[LDA] BeF2 (space group Fm-3m): ΔE (vs. P3121 phase) = 760.7 meV atom⁻¹